compound	space group	theory	zero-frequency electronic refractive index	ε_∞	index of refraction n for 589 nm light	zero-frequency electronic birefringence Δn(0)	birefringence at 589 nm	reciprocal dispersive power
C12H14Cl4N2Pt	P-1	r²SCAN+rVV10 shifted to the HSE06 gap	1.84	3.39	1.89	0.336	0.366	25